DFT results

## Sc$_4$Y$_3$GdO$_{12}$ (Pm)
DFT-HSE06 results
magnetic moment: 0.35 μB per atom

## AgGd$_2$Si$_3$ (Imm2)
DFT-r2SCAN results
magnetic moment: 0.00 μB per atom

## Ni$_3$W (C2/m)
DFT-r2SCAN results
magnetic moment: 0.00 μB per atom

## orthorhombic CuGeO$_3$
DFT-r2SCAN results
magnetic moment: 0.00 μB per atom